First-principles data

Formula; Symmetry; Case; Method; Remark; Surface energy [J/m²]
Sb2TeSe2; R3m; (0001) surface; r²SCAN+rVV10; -; 0.2
ZrNi5Al4; P4/mmm; (110) surface, 8.2 Å film; EAM (force field); -; 1.3
LaBi5O9; Cm; (010) surface; r²SCAN+rVV10; perhaps lowered by a distortion; 0.5
Zr3Ru4Sb; R-3m; (0001) surface, ending in half a plane of Sb over Ru; r2SCAN; -; 1.5